Calculated properties

formula, space group, system, method, result
hexagonal InGaO3, "P63/mmc, #194", inner-shell 2p3/2 electrons of Ga atoms, hybrid DFT (HSE06), core-electron binding energy (CEBE) measured from the VB top 1111.93 eV
CoRe2O8, "P-3m1, #164", -, r2SCAN+U+rVV10 shifted to the HSE06 gap, RI (long-wavelength limit) 2.00; high-frequency dielectric constant ε∞ 4.01; real refractive index (589 nm) 2.07; Δn (long-wavelength limit) 0.016; optical anisotropy Δn (589 nm) 0.024; reciprocal dispersive power 22
Sr2CoF6, "P21/c, #14", -, r2SCAN+U, hole effective mass along the b axis 34 m_0
La2PdPt3In2, "P3m1, #156", -, DFT (r2SCAN), bare Drude plasma energy 4.41 eV; smallest principal Drude plasma energy ħω_p 3.24 eV; lowest plasmon energy 11.88 eV; quasi-static Q_LSPR (−ε1/ε2) at 633 nm 0.36; solar absorptivity of the opaque material 40 %; luminous transmittance of a 10 nm thick film 40 %